{"formula": "TiWO5", "sg": "C2/m", "xc": "DFT (r2SCAN)", "cell volume V [Å³]": 364.0, "number of formula units Z": 4, "volume per atom [Å³]": 13.00}
{"formula": "Cs2MnH5F", "sg": "I4mm, tetragonal", "xc": "DFT-PBE", "unit cell volume [Å³]": 377.6, "number of atoms in the cell": 18, "volume per atom [Å³]": 20.98}
{"formula": "Lu2AlSi2", "sg": "Immm, orthorhombic", "xc": "HSEsol", "cell volume (Z = 2) [Å³]": 186.7}
{"formula": "ScAlO3 (scandium orthoaluminate)", "sg": "P63cm, hexagonal", "xc": "hybrid DFT (HSE06)", "cell volume [Å³]": 306.3, "number of formula units Z": 6, "volume per atom [Å³]": 10.21}
{"formula": "Ti5SnAs6", "sg": "C2/m, monoclinic", "xc": "DFT (r2SCAN)", "unit cell volume [Å³]": 443.3, "number of atoms in the cell": 24}
{"formula": "Nb2RhNiCu2Al2", "sg": "P-4m2, tetragonal", "xc": "DFT (LDA)", "unit cell volume [Å³]": 108.2, "number of atoms in the cell": 8}
{"formula": "SrNi2GaAl", "sg": "I-4m2, tetragonal", "xc": "DFT (r2SCAN)", "unit cell volume (Z = 2) [Å³]": 176.5}
{"formula": "GeSi5N8", "sg": "R-3m, rhombohedral", "xc": "DFT-PBE", "cell volume (hexagonal axes) [Å³]": 366.6, "number of formula units Z": 3}